First-principles data

Compound  Symmetry  Functional  Remark  Energy of mixing from NbW8 and NbTa8 in the I4/mmm structure [meV/atom]
NbTa$_5$W$_3$  Imm2  TPSS  doubtful: it includes the strain energy of another functional's geometry  -50.24